Calculated properties

| compound | symmetry | functional | result |
|---|---|---|---|
| (CNCl)(CCl4) | P21/m | DFT (r2SCAN) | heat of formation -0.01 eV/atom |
| HfCrKS₄ | P2/m, #10 | DFT (r2SCAN) | volume per atom 24.4 A^3/atom |